Calculated properties

[DFT (r2SCAN)] Ti3Co2Cu (No. 123): energy above hull = 37 meV/atom, cohesive energy = 4.85 eV/atom, states at Fermi level = 0.60 per eV per atom, unenhanced Sommerfeld coefficient = 8.52 mJ/(mol K²), density = 6.56 g/cm³
[DFT (r2SCAN)] Sc3Ru4Sb (No. 166): energy above hull = 13 meV/atom, cohesive energy = 5.58 eV/atom, states at Fermi level = 0.59 per eV per atom, unenhanced Sommerfeld coefficient = 11.04 mJ/(mol K²), density = 8.46 g/cm³, formation energy with spin-orbit coupling = -0.594 eV/atom
[DFT (r2SCAN)] Gd2Ni2Cu (No. 71): energy above hull = 0.0 meV/atom, cohesive energy = 4.54 eV/atom, states at Fermi level = 0.72 per eV per atom, unenhanced Sommerfeld coefficient = 8.50 mJ/(mol K²), density = 9.15 g/cm³
[DFT (r2SCAN)] CaLaRhGa (Amm2): energy above hull = 37 meV/atom, cohesive energy = 4.22 eV/atom, states at Fermi level = 0.67 per eV per atom, unenhanced Sommerfeld coefficient = 6.28 mJ/(mol K²), density = 5.87 g/cm³
[DFT (r2SCAN)] Ba12Ga7O (No. 148): energy above hull = 76 meV/atom, cohesive energy = 2.91 eV/atom, states at Fermi level = 0.35 per eV per atom, unenhanced Sommerfeld coefficient = 16.6 mJ/(mol K²), density = 4.57 g/cm³
[DFT (r2SCAN)] NiCu12Zn3 (No. 123): energy above hull = 20 meV/atom, cohesive energy = 3.54 eV/atom, states at Fermi level = 0.33 per eV per atom, unenhanced Sommerfeld coefficient = 12.3 mJ/(mol K²), density = 9.02 g/cm³
[DFT (r2SCAN)] Zr2NbIr (No. 123): energy above hull = 125 meV/atom, cohesive energy = 6.68 eV/atom, states at Fermi level = 1.17 per eV per atom, unenhanced Sommerfeld coefficient = 11.08 mJ/(mol K²), density = 10.44 g/cm³, formation energy with spin-orbit coupling = -0.449 eV/atom
[DFT (r2SCAN)] Hf3Ga2Al4 (No. 12): energy above hull = 105 meV/atom, cohesive energy = 4.76 eV/atom, states at Fermi level = 0.24 per eV per atom, unenhanced Sommerfeld coefficient = 5.13 mJ/(mol K²), density = 8.21 g/cm³, formation energy with spin-orbit coupling = -0.409 eV/atom
[r2SCAN+rVV10] NiPd2Te6 (No. 162): energy above hull = 3 meV/atom, cohesive energy = 3.51 eV/atom, states at Fermi level = 0.45 per eV per atom, unenhanced Sommerfeld coefficient = 9.63 mJ/(mol K²), density = 8.00 g/cm³, formation energy with spin-orbit coupling = -0.308 eV/atom
[DFT (r2SCAN)] La4Ir2Pt (No. 122): energy above hull = 0.0 meV/atom, cohesive energy = 6.01 eV/atom, states at Fermi level = 0.17 per eV per atom, unenhanced Sommerfeld coefficient = 2.87 mJ/(mol K²), density = 10.17 g/cm³, formation energy with spin-orbit coupling = -0.871 eV/atom
[DFT (r2SCAN)] Y3Ru (No. 63): energy above hull = 26 meV/atom, cohesive energy = 4.93 eV/atom, states at Fermi level = 0.94 per eV per atom, unenhanced Sommerfeld coefficient = 8.84 mJ/(mol K²), density = 5.67 g/cm³
[DFT (r2SCAN)] MgCoGe (No. 129): energy above hull = 0.0 meV/atom, cohesive energy = 3.65 eV/atom, states at Fermi level = 0.41 per eV per atom, unenhanced Sommerfeld coefficient = 2.91 mJ/(mol K²), density = 5.69 g/cm³